| compound | symmetry | functional | result |
|---|---|---|---|
| RaCd2Sb2 | P-3m1 | PBEsol | conventional cell volume (5 atoms) 163.3 Å³; volume per atom 32.66 Å³ |
| YCo3Ti2N4 | C2/m | r2SCAN | conventional cell volume (Z = 16) 1778 Å³ |
| CsAlC2S5O | P1 | SevenNet-0 (machine-learned potential) | conventional cell volume (Z = 1) 228.9 Å³ |
| ScTaGa | P4/nmm | r2SCAN | conventional cell volume (6 atoms) 116.1 Å³ |